Calculated properties

compound; space group; case; theory; remark; result
GaCu3; #139; start: r²SCAN; G0W0@r2SCAN; -; "lifetime of electrons at 2 eV by G0W0 17.8 fs; inelastic mean free path of electrons at 2 eV by G0W0 19.4 nm; lifetime of holes at 2 eV by G0W0 23.8 fs; inelastic mean free path of holes at 2 eV by G0W0 5.6 nm; inelastic mean free path of electrons at 5 eV by G0W0 4.6 nm"
SnHgAg2Te3S; #8; temp. 300 K; r2SCAN+rVV10; -; "median free path (heat carriers) 20 nm; median speed (heat carriers) 1.3 km/s; median lifetime (heat carriers) 15 ps"
Ag3Pd2Y3; #63; (010) slab; r2SCAN+rVV10; -; surface energy 1.3 J/m2
Al2Ba3GeSi; #44; -; DFT-r2SCAN; -; bulk modulus 37 GPa
Ni2FeW; #139; -; DFT-r2SCAN; -; "interband ε2 (3 eV) 29; interband ε2 (5 eV) 10"
Pd6Au3Sb; P21/m; -; DFT-r2SCAN; -; calculated band gap with spin-orbit coupling 0.00 eV
Nb4N5; #87; -; DFT-r2SCAN; -; "resistivity at 300 K (a) 140 μΩ cm; resistivity at 300 K (c) 76 μΩ cm"
Ir2CoNiO6; #47; -; r2SCAN+U; -; volume 10 Å³/atom
ordered Zr0.5Ti1.5N; #74; -; DFT-r2SCAN; -; density of states within about 0.4 eV of the Fermi level 0.486 states/eV per atom
AgYSrTe2S; #63; -; r2SCAN+rVV10; -; isochoric specific heat at 298 K 0.253 J/(g K)
Cs2NiN4O12; #2; -; r2SCAN+U and HSE06; -; static dielectric constant 5
Mg2Ca; #227; -; DFT-r2SCAN; -; states at the Fermi level per eV per atom of its element (Ca 3d) 0.79
VCuTlCl5; #15; -; r2SCAN with spin–orbit coupling; -; "orbital moments (spins along b, Cu) 0.018 μB; orbital moments (spins along b, V) -0.033 μB"
Cs3Mo2N5; I41; -; DFT-r2SCAN; -; magnetic moment 0.0 μB/atom
SnAg2BaSe4; #23; -; r2SCAN+rVV10; -; bulk modulus 37 GPa
Ru3Pa2Si; #166; -; DFT-r2SCAN; -; states at Fermi level with spin-orbit coupling 1.03 per eV per atom
K2LiInAs2; Cmce; Mg on Li's site; DFT-HSE06; -; "transition level above valence band (+1/0) 1.40 eV; transition level below conduction band (+1/0) 0.02 eV"
PrZr3F15; R3m; -; r2SCAN shifted to the HSE06 gap; 4f levels left out; "onset of direct absorption at 1 per μm 8.35 eV; calculated onset above band gap 0.04 eV; onset of direct absorption at 10 per μm 8.53 eV; direct absorption at 589 nm 0.00 per μm; efficiency of an ideal solar cell 0.5 μm thick by direct absorption 0.0 %"
Al3GaMn; #74; under biaxial strain of +0.75% in the (001) plane; PBEsol+DMFT; -; "largest lasting moment of a d shell in the paramagnet 0.584 μB; largest instantaneous moment of a d shell 1.987 μB; mass enhancement of the quasiparticles 1.508"
Si2BAs; #122; -; DFT-r2SCAN; -; "electron mass (in the ab plane) 0.21 m_e; electron mass (along c) 4.0 m_e"
Ti5MgS10; #2; -; DFT-r2SCAN; -; "nearest neighbours (Ti–S) 2.36 Å; nearest neighbours (Mg–S) 2.56 Å"
Zn2SnPbSb4; I-4; at 6 GPa; DFT (LDA); -; volume 28 Å³/atom
Ge/GaAs0.375P0.4375Sb0.1875 on Ge(110); -; -; HSE06 with spin–orbit coupling; this method failed a lab check: barrier for electrons; electron barrier from the first layer into the second 0.242 eV
SnPd2Y; #225; (110) slab, t_film = 4.7 Å; DFT-r2SCAN; -; work function 3.3 eV